- AgCuFeO4 [C2/m]: r2SCAN+U shifted to the HSE06 gap refractive index at long wavelengths 3.39, electronic permittivity 11.5, refractive index at 589 nm 2.86, birefringence at long wavelengths 0.990, birefringence at 589 nm 1.215, onset of direct absorption at 1 per μm 1.19 eV
- Cl8Cs2Sr3 [C2/m, no. 12]: r2SCAN+rVV10 shifted to the HSE06 gap onset of direct absorption at 1 per μm 6.68 eV, calculated onset above band gap 0.15 eV, onset of direct absorption at 10 per μm 7.45 eV, direct absorption at 589 nm 0.00 per μm, efficiency of an ideal solar cell 0.5 μm thick by direct absorption 0.0 %
- (1 0 0)-oriented Cs2S4Sn2Sr surface [C2/m, no. 12], 7.9 Å thin film: hybrid DFT (HSE06) surface ionization energy 5.08 eV
- CsBaNiCl6 [I-4m2]: r2SCAN+U+rVV10 nearest neighbours (Ni–Cl) 2.28 Å, nearest neighbours (Ba–Cl) 3.38 Å, nearest neighbours (Cs–Cl) 3.38 Å
- Mn2Ni3Pt2 [Cmmm, no. 65]: DFT (r2SCAN) volume 13.5 Å³/atom
- C14H11KO4 [C2/c]: r2SCAN+rVV10 field gradient Vzz (K) 1.15 ×10²¹ V/m², field gradient's asymmetry (K) 0.41, quadrupole coupling size (K) 1.67 MHz, highest NQR line (K) 0.858 MHz
- Fe3MoO6 [R-3, no. 148]: r2SCAN+U largest atomic moment 3.90 μB, magnetisation 0.00 T, lead of parallel spins over the best other order -286.8 meV per magnetic atom
- Fe12Sc [I4/mmm, no. 139]: r2SCAN+SOC orbital moments (spins along c, Sc) -0.003 μB, orbital moments (spins along a, Sc) -0.005 μB